Computed values

| formula | symmetry | system | theory | result |
|---|---|---|---|---|
| Mg<sub>2</sub>Ir<sub>5</sub>Si<sub>3</sub> | Cmc2<sub>1</sub> | - | r²SCAN | N(E<sub>F</sub>) including spin-orbit coupling 0.37 per eV per atom; cohesive energy per atom with spin-orbit coupling (SOC) 5.53 eV atom⁻¹ |
| MnVSbO<sub>6</sub> | Pbcn | - | r²SCAN+U | effective valence band density of states (300 K) 2.1e+20 cm⁻³; energy offset ΔE to the next same-spin valence band 0.00 eV; energy distance to the opposite-spin VBM 1.69 eV |
| SrPt<sub>2</sub>Sb<sub>2</sub> | P4/nmm | - | r²SCAN | Sr 4d contribution to N(E<sub>F</sub>) in states per eV per Sr atom 0.40; Pt 5d contribution to N(E<sub>F</sub>) in states per eV per Pt atom 0.38; Sb 5s contribution to N(E<sub>F</sub>) in states per eV per Sb atom 0.078; Sb 5p contribution to N(E<sub>F</sub>) in states per eV per Sb atom 0.48 |
| CoZnSb | F-43m | recoil-free γ-ray resonance absorption by antimony-121 | r²SCAN | δ<sub>IS</sub> (Sb, rel. to InSb) 1.77 mm/s; e²qQ for Sb 0.00 mm/s |